We ran DFT-r2SCAN on YB2C (space group Pbam, No. 55) and found that its unit cell volume (Z = 4) is 172.2 Å³ and its volume per atom is 10.76 Å³. When Sr5Ta2Sb2O15 (space group P3m1, No. 156) is calculated with DFT-r2SCAN, the unit cell volume is 320.7 Å³ and the number of atoms in the cell is 24. We ran MACE-MPA-0 (machine-learned potential) on Al7PAs6 (space group R3m, No. 160) and found that its unit cell volume (hexagonal axes, 42 atoms) is 964.6 Å³. When ordered Sn0.25Ge0.75 (space group Cc, No. 9) is calculated with GFN1-xTB (tight binding), the unit cell volume (16 atoms) is 373.8 Å³. When L21 Ru2VGa is calculated with DFT-r2SCAN, the unit cell volume is 213.1 Å³ and the number of atoms in the cell is 16. When Rb3Nd2SmTe6 (space group C2/m, No. 12) is calculated with r2SCAN+rVV10, the unit cell volume is 925.2 Å³ and the number of atoms in the cell is 24. We ran DFT-r2SCAN on Sc5MgRu6 (space group Immm) and found that its unit cell volume (Z = 2) is 385.4 Å³ and its volume per atom is 16.06 Å³. We ran DFT-r2SCAN on Sr2SiS4 (space group P2_1, No. 4) and found that its unit cell volume is 346.5 Å³, its number of atoms in the cell is 14 and its volume per atom is 24.75 Å³. When Hg2ZnSeTe2 (space group Cm) is calculated with r2SCAN+rVV10, the unit cell volume is 364.4 Å³ and the number of atoms in the cell is 12. We ran DFT-r2SCAN on In2S2Te (space group Immm) and found that its unit cell volume is 274.0 Å³ and its number of formula units Z is 2. We ran DFT-r2SCAN on LiMnScTi3O8 (space group R3m, No. 160) and found that its unit cell volume (hexagonal axes) is 469.6 Å³ and its number of atoms in the cell is 42. We ran DFT-r2SCAN on SmRuSi (space group P4/nmm, No. 129) and found that its unit cell volume (Z = 2) is 119.8 Å³. When ordered Hf0.25Zr0.75O2 (space group R-3m, No. 166) is calculated with DFT-PBEsol, the unit cell volume (hexagonal axes, 36 atoms) is 388.4 Å³. We ran DFT-PBEsol on MoGeSi (space group I4mm, No. 107) and found that its unit cell volume is 84.41 Å³ and its number of formula units Z is 2. When ZrIrCo (space group Imma, No. 74) is calculated with DFT-PBEsol, the unit cell volume is 178.0 Å³ and the number of atoms in the cell is 12. We ran DFT-r2SCAN on RhPb (space group P-62m) and found that its unit cell volume (6 atoms) is 126.2 Å³.